| Compound | Space group | Method | Result |
|---|---|---|---|
| B4Sb3P | P-43m | PBE+D3(BJ) | volume of the unit cell 127.3 Å³; number of formula units Z 1 |
| ScTiReC3 | P-6m2 | r2SCAN meta-GGA | volume of the unit cell 127.0 Å³; number of atoms in the cell 12 |